First-principles data

According to r2SCAN+U, Ag2Cu2F7 (C2/m) has a magnetisation of 0.17 T and a spin polarisation at Fermi level of -100 %. At the r2SCAN+U level, K3NpCl6 (P21/c) shows a magnetisation of 0.14 T. According to r2SCAN, Na3Tl2RuO6 (C2/m) has a magnetisation of 0.079 T and a spin polarisation at Fermi level of -84 %. According to r2SCAN+U+rVV10, Rb2NaCuBr5 (Cmc21) has a magnetisation of 0.040 T.